First-principles data

Task: estimate the r2SCAN+rVV10 shifted to the HSE06 gap result for CsPuS₂ [R-3m].
Answer: static refractive index n(0) 2.25, optical dielectric constant 5.08, index of refraction at 589 nm 2.57, long-wavelength Δn 0.244, optical anisotropy Δn (589 nm) 0.546 and optical absorption edge at 1 μm⁻¹ (direct transitions only) 2.16 eV